Computed values

DFT (PBEsol) predicts that Ti4CuHg3 (I4/mmm, tetragonal) (remark: another spin order may be lower) has a net moment per formula unit of 1.60 μB.

optB88-vdW predicts that Fe2CoNiGe8 (Immm, orthorhombic) (remark: another spin order may be lower) has a net magnetic moment of 1.22 μB per formula unit.

r2SCAN meta-GGA gives Ca3(PO4)2 (R-3m) a total magnetic moment per formula unit of 0.00 μB.

r2SCAN meta-GGA predicts that Ta3C2N (R3m, rhombohedral) has a magnetic moment per formula unit of 0.00 μB.

r2SCAN meta-GGA gives Fe3Ni3Si2 (R3m, rhombohedral) a magnetic moment of 0.00 μB/formula unit.

optPBE-vdW predicts that VSiO3 (C2/c, monoclinic) (remark: not the ground state) has a total magnetic moment per formula unit of 3.0 μB.

r2SCAN+rVV10 predicts that dolomite-type CaSn(BO3)2 has a magnetic moment of 0.00 μB per formula unit.

WC gives Hf2TiVO8 (P2, monoclinic) (remark: another spin order may be lower) a net magnetic moment of 1.00 μB/formula unit.